Simulation summary

C4NbSiTa2 (space group P3m1, no. 156) was studied in GGA-PBEsol, where its lowest optical phonon at the zone centre (negative if imaginary) equals 69.34 cm⁻¹. Within r²SCAN+D3(BJ), ZrS2 (space group R-3m) (at 1 GPa) is found to have a lowest optical phonon at the zone centre (negative if imaginary) of 165.0 cm⁻¹. Within HISS, Cs3La3S3SeTe2 (space group Cm, no. 8) is found to have a lowest optical phonon at the zone centre (negative if imaginary) of 42.70 cm⁻¹. Within HISS, Cs2FrO4Ta (space group I-42m, no. 121) is found to have a lowest optical phonon at the zone centre (negative if imaginary) of -43.73 cm⁻¹. Within GGA-PBEsol, As3Ga3In2P2 (space group Imm2, no. 44) is found to have a lowest optical phonon at the zone centre (negative if imaginary) of 47.94 cm⁻¹. Au6CdPd (space group I4/mmm, no. 139) (pressurized to 6 GPa) was studied in PET-OMat-S (machine-learned potential), where its lowest optical phonon at the zone centre (negative if imaginary) equals 55.08 cm⁻¹. PtS4Sn (space group I41md, no. 109) was studied in GGA-PBEsol, where its lowest optical phonon at the zone centre (negative if imaginary) equals -128.7 cm⁻¹. Ga3Al3TeSe2S3 (space group P31m) (+2% biaxial strain in the (0001) plane, other dimensions held) was studied in r²SCAN+D3(BJ), where its lowest optical phonon at the zone centre (negative if imaginary) equals 69.64 cm⁻¹. Al2INaS3 (space group Cm, no. 8) (under biaxial strain of -2.25% in the (001) plane) was studied in r²SCAN, where its lowest optical phonon at the zone centre (negative if imaginary) equals 40.55 cm⁻¹, its mean electronic relative permittivity equals 3.760 and its long-wavelength refractive index (mean over directions) equals 1.939. Within r²SCAN, D1a Ni4W (+2.4% strain applied along the [110] axis) is found to have a lowest optical phonon at the zone centre (negative if imaginary) of 176.6 cm⁻¹. WO3 (space group P-421m) (+1.5% biaxial strain in the (001) plane, other dimensions held) was studied in r²SCAN, where its lowest optical phonon at the zone centre (negative if imaginary) equals 64.66 cm⁻¹. Within PET-MAD-S 1.6 (machine-learned potential), AlAsB3P3 (space group Pmm2, no. 25) is found to have a lowest optical phonon at the zone centre (negative if imaginary) of 126.9 cm⁻¹. Ir5W (space group Cmmm, no. 65) was studied in HSE, where its lowest optical phonon at the zone centre (negative if imaginary) equals 98.57 cm⁻¹. Within PET-OMAD-S (machine-learned potential), B2Rh2Y (space group Fddd, no. 70) is found to have a lowest optical phonon at the zone centre (negative if imaginary) of 72.66 cm⁻¹. rutile SnO2 (space group P42/mnm) (+0.75% biaxial strain in the (100) plane) was studied in HISS, where its lowest optical phonon at the zone centre (negative if imaginary) equals 144.3 cm⁻¹. Within PET-MAD-S 1.6 (machine-learned potential), Cd3Zn2S4Te (space group R3m) is found to have a lowest optical phonon at the zone centre (negative if imaginary) of 28.87 cm⁻¹. Within PET-OMAD-S (machine-learned potential), AlGaSc6Si4 (space group C2/m, no. 12) (under biaxial strain of -1.6% in the (001) plane) is found to have a lowest optical phonon at the zone centre (negative if imaginary) of 111.1 cm⁻¹. Within GGA-PBEsol, PdSbZr6 (space group Pm-3, no. 200) is found to have a lowest optical phonon at the zone centre (negative if imaginary) of 105.9 cm⁻¹, an electron-phonon coupling constant λ of 0.263 and an electrons' mean free path at 300 K of 4.478 nm. Within PET-OMAD-S (machine-learned potential), GePb2Si7 (space group R3m, no. 160) (remark: metallic, and in good metals electrons carry most of the heat; the lattice part leaves out scattering by electrons, so may be too high) is found to have a lowest optical phonon at the zone centre (negative if imaginary) of 27.63 cm⁻¹, a mean lattice thermal conductivity at 300 K of 12.49 W/(m K), a lattice thermal conductivity across the c axis at 300 K of 16.00 W/(m K), a lattice thermal conductivity along the c axis at 300 K of 5.476 W/(m K) and a mean lattice thermal conductivity at 300 K with a single isotope of each element of 13.09 W/(m K). Within r²SCAN, LaO8V2Y (space group I-4, no. 82) (under biaxial strain of -3% in the (100) plane) is found to have a lowest optical phonon at the zone centre (negative if imaginary) of 113.4 cm⁻¹, a mean electronic relative permittivity of 4.659 and a long-wavelength refractive index (mean over directions) of 2.159. Within r²SCAN, Al4As4InN (space group R3m, no. 160) (lattice fixed to that of InGa4NAs4) is found to have a lowest optical phonon at the zone centre (negative if imaginary) of 46.79 cm⁻¹. Within r²SCAN, BaF6Sn (space group R-3m, no. 166) (+2% strain applied along the [11-20] axis) is found to have a lowest optical phonon at the zone centre (negative if imaginary) of -47.44 cm⁻¹, a mean electronic relative permittivity of 2.269 and a long-wavelength refractive index (mean over directions) of 1.506. Within GGA-PBEsol, Co4P4SeS3 (space group R3) (-1.2% biaxial strain in the (10-10) plane) is found to have a lowest optical phonon at the zone centre (negative if imaginary) of 179.5 cm⁻¹, a mean electronic relative permittivity of 20.88 and a long-wavelength refractive index (mean over directions) of 4.570. Within rVV10, HfS4Se6Ti4 (space group P3m1, no. 156) (-3.6% axial strain along [1-100] at fixed cross-section) is found to have a lowest optical phonon at the zone centre (negative if imaginary) of 15.68 cm⁻¹.